DFT results

PNO2H6 in C2/m was studied in optB88-vdW, where its unit cell volume equals 169.8 Å³, its number of formula units Z equals 2 and its volume per atom equals 8.491 Å³.
Within MACE-MPA-0 (machine-learned potential), SrZn2GaSi in I4mm is found to have a unit cell volume of 201.1 Å³ and a number of atoms in the cell of 10.
Ga₇P₆As in Cm, No. 8 was studied in DFT (PBEsol), where its unit-cell volume equals 572.6 Å³ and its number of atoms in the cell equals 28.
Ba3SrI4F4 in P4mm was studied in r2SCAN meta-GGA, where its cell volume V (12 atoms) equals 345.8 Å³.